First-principles data

Task: estimate the r2SCAN result for GdCoGe in Pnma.
Answer: unit cell volume (12 atoms) 216.0 Å³

Task: estimate the PBEsol result for L12 PtCu3.
Answer: cell volume V (4 atoms) 49.19 Å³ and volume per atom 12.30 Å³

Task: estimate the LDA result for rock-salt yttrium arsenide.
Answer: cell volume V (8 atoms) 184.9 Å³ and volume per atom 23.11 Å³

Task: estimate the HSE06 result for MgScPd5Pt in I2_12_12_1.
Answer: unit cell volume 496.8 Å³, number of atoms in the cell 32 and volume per atom 15.52 Å³

Q: What does PET-OMat-S (machine-learned potential) give for zinc-blende SiGe in F-43m?
A: The cell volume is 175.6 Å³ and the number of atoms in the cell is 8.

Task: estimate the r2SCAN+rVV10 result for Cs3Y3ZrSe8 in R-3m.
Answer: conventional cell volume (hexagonal axes) 1482 Å³ and number of formula units Z 3

Task: estimate the PBEsol result for La2AgSn3 in Cm.
Answer: unit cell volume (12 atoms) 317.5 Å³

Task: estimate the revTPSS result for ZrWGe2Si2 in P4mm.
Answer: unit-cell volume (6 atoms) 92.53 Å³ and volume per atom 15.42 Å³

Task: estimate the SevenNet-0 (machine-learned potential) result for HfSnO4 in P4/nmm.
Answer: unit cell volume 133.9 Å³, number of atoms in the cell 12 and volume per atom 11.16 Å³

Q: What does WC give for Co3Bi2Te2 in C2/m?
A: The volume of the conventional unit cell is 598.7 Å³ and the number of formula units Z is 4.

Task: estimate the r2SCAN result for Y4Zn3Sn in R-3m.
Answer: volume of the unit cell (hexagonal axes) 567.8 Å³ and number of atoms in the cell 24

Q: What does SevenNet-l3i5 (machine-learned potential) give for Zr8NiPtGa2 in P422?
A: The cell volume is 243.1 Å³ and the number of atoms in the cell is 12.

Q: What does r2SCAN+rVV10 give for IrPS in Pca2_1?
A: The unit cell volume is 181.0 Å³, the number of atoms in the cell is 12 and the volume per atom is 15.08 Å³.

Task: estimate the r2SCAN result for FeV2Si2 in P4/mbm.
Answer: unit cell volume 126.4 Å³ and number of formula units Z 2

Task: estimate the r2SCAN+SOC result for W3Mo3Al2 in Pmm2.
Answer: unit cell volume 122.0 Å³ and number of formula units Z 1

Task: estimate the r2SCAN result for LaNiGe3 in Cmmm.
Answer: unit cell volume 387.4 Å³ and number of atoms in the cell 20

Task: estimate the PBEsol result for RbAgF3 in I4/mcm.
Answer: volume of the unit cell 327.9 Å³ and number of formula units Z 4

Task: estimate the vdW-DF-cx result for Pd8Au7In3 in Cmmm.
Answer: cell volume V (Z = 2) 589.3 Å³

Task: estimate the r2SCAN result for La2Fe3Sn5 in Pmma.
Answer: volume of the conventional unit cell (Z = 4) 948.8 Å³

Q: What does HSE06 give for InGa2BP4 in Pm?
A: The cell volume V is 153.4 Å³ and the number of atoms in the cell is 8.

Q: What does r2SCANh give for CsAlTiS4 in I-4?
A: The unit cell volume is 417.5 Å³ and the number of formula units Z is 2.

Task: estimate the PBEsol result for Zn2SSe in R3m.
Answer: conventional cell volume (hexagonal axes) 249.5 Å³ and number of formula units Z 3

Task: estimate the r2SCAN result for Mg32Pt17 in P-4m2.
Answer: unit cell volume 868.8 Å³ and number of formula units Z 1

Task: estimate the PBEsol result for Sc2ZnGeO6 in P-6m2.
Answer: unit-cell volume 112.5 Å³, number of atoms in the cell 10 and volume per atom 11.25 Å³

Task: estimate the MACE-MPA-0 (machine-learned potential) result for Co3Ag in Imm2.
Answer: volume of the unit cell 205.1 Å³ and number of formula units Z 4

Q: What does r2SCAN+rVV10 give for Ni6CuAl in P4/mmm?
A: The cell volume is 85.92 Å³ and the number of formula units Z is 1.

Q: What does r2SCAN give for Pb4V3O10 in I4/mmm?
A: The conventional cell volume (Z = 2) is 424.8 Å³.

Q: What does r2SCAN give for Hf3Co8In in P3m1?
A: The conventional cell volume (Z = 1) is 163.9 Å³.

Q: What does vdW-DF-cx give for Cs3Sb2Br9 in P-3m1?
A: The unit cell volume is 515.8 Å³, the number of formula units Z is 1 and the volume per atom is 36.84 Å³.

Task: estimate the r2SCAN result for Rb3Rh2IrSe6 in C2/m.
Answer: unit cell volume (Z = 2) 578.4 Å³ and volume per atom 24.10 Å³

Q: What does r2SCAN+rVV10 give for vanadium diselenide (VSe2) in Fmm2?
A: The unit cell volume is 249.6 Å³ and the number of atoms in the cell is 12.

Q: What does r2SCAN give for Y6AlGaN2 in Fm-3m?
A: The cell volume is 859.0 Å³ and the number of formula units Z is 4.